{"compound": "Ca2Al2Hf2O9", "space_group": "Pbcn", "system": "La on Ca's site, in the growth that favours it most", "method": "r2SCAN with HSE06 band edges", "remark": "further charges may be stable", "E_form (EF at midgap) [eV]": -0.89}
{"compound": "Sr₃AlAs₃", "space_group": "#64", "system": "Sr-site Li (Li_Sr), site 8f at 0 0.17 0.15", "method": "r2SCAN+rVV10 with HSE06 band edges", "remark": "further charges may be stable", "unpaired electron count at charge 0": 1, "unpaired electron count at charge -1": 0.00}